When BaSrSc<sub>2</sub>Se<sub>6</sub> (space group Cm) is calculated with r2SCAN, the lowest zone-centre optic mode frequency (negative when imaginary) is 55.63 cm^-1, the average high-frequency dielectric constant is 6.517 and the mean long-wavelength refractive index is 2.553.
We ran r2SCAN+U+rVV10 on NiPt2F11 (space group Ibam) and found that its (ρλ)_max (worst transport axis) is 93.0 ×10⁻¹⁶ Ω m² and its transport spin polarization P<sub>t</sub> is -99 %.